Simulation summary

## Ba4SrTa3O12 (Im-3m)
r2SCAN meta-GGA results
Ta quadrupolar asymmetry parameter ηQ: 0.00
abs(CQ) for Ta: 5459 MHz
highest pure quadrupole resonance frequency of tantalum: 1170 MHz

## Ba2Pt6SnB (R-3m)
r2SCAN meta-GGA results
B quadrupolar asymmetry parameter ηQ: 0.00

## Mg3HgPo4 (P-43m)
r2SCAN+rVV10 results
Po quadrupolar asymmetry parameter ηQ: 0.00

## quadruple perovskite ErCu3Fe4O12
r2SCAN+U results
Fe quadrupolar asymmetry parameter ηQ: 0.00
EFG tensor eigenvalue Vzz for O: 8.28 ×10²¹ V/m²
O quadrupolar asymmetry parameter ηQ: 0.93
abs(CQ) for O: 5.13 MHz
highest pure quadrupole resonance frequency of oxygen: 1.37 MHz

## LaRh2GeBi (P4/nmm)
r2SCAN meta-GGA results
Bi quadrupolar asymmetry parameter ηQ: 0.00
abs(CQ) for Bi: 58.7 MHz
highest pure quadrupole resonance frequency of bismuth: 9.78 MHz

## MgMn2Te4 (Fd-3m)
r2SCAN+rVV10 results
Te quadrupolar asymmetry parameter ηQ: 0.00

## HgC4N2H4Br2 (C2/m)
r2SCAN+rVV10 results
C quadrupolar asymmetry parameter ηQ: 0.63
EFG tensor eigenvalue Vzz for N: -7.91 ×10²¹ V/m²
N quadrupolar asymmetry parameter ηQ: 0.51
abs(CQ) for N: 3.91 MHz
highest pure quadrupole resonance frequency of nitrogen: 3.43 MHz

## NbMoIr2 (P4/mmm)
r2SCAN meta-GGA results
Mo quadrupolar asymmetry parameter ηQ: 0.00

## antifluorite K2ReCl6 (Fm-3m)
r2SCAN+rVV10 results
Cl quadrupolar asymmetry parameter ηQ: 0.01
abs(CQ) for Cl: 27.0 MHz
highest pure quadrupole resonance frequency of chlorine: 13.5 MHz

## Bi2Sn3Te2S4 (R-3m)
r2SCAN+rVV10 results
Bi quadrupolar asymmetry parameter ηQ: 0.00
EFG tensor eigenvalue Vzz for Te: 2.66 ×10²¹ V/m²
Te quadrupolar asymmetry parameter ηQ: 0.00

## Mg3PdPt (Cmcm)
r2SCAN meta-GGA results
Pd quadrupolar asymmetry parameter ηQ: 0.06

## ScZnGa2 (P4/mmm)
r2SCAN meta-GGA results
Ga quadrupolar asymmetry parameter ηQ: 0.28
abs(CQ) for Ga: 28.3 MHz
highest pure quadrupole resonance frequency of gallium: 14.3 MHz

## Ti2MnIr2AgGa2 (P-4m2)
r2SCAN meta-GGA results
Ag quadrupolar asymmetry parameter ηQ: 0.00
EFG tensor eigenvalue Vzz for Ga: 1.72 ×10²¹ V/m²
Ga quadrupolar asymmetry parameter ηQ: 0.41
abs(CQ) for Ga: 7.10 MHz
highest pure quadrupole resonance frequency of gallium: 3.65 MHz

## BaSrCa2Pt (P4/mmm)
r2SCAN meta-GGA results
Sr quadrupolar asymmetry parameter ηQ: 0.00
EFG tensor eigenvalue Vzz for Ca: -4.59 ×10²¹ V/m²
abs(CQ) for Ca: 4.53 MHz
highest pure quadrupole resonance frequency of calcium: 0.970 MHz

## VMn2CoIr2Ga2 (P-4m2)
r2SCAN meta-GGA results
V quadrupolar asymmetry parameter ηQ: 0.00
EFG tensor eigenvalue Vzz for Mn: -0.44 ×10²¹ V/m²
Mn quadrupolar asymmetry parameter ηQ: 0.94

## YIrGe (P-62m)
r2SCAN meta-GGA results
Y quadrupolar asymmetry parameter ηQ: 0.96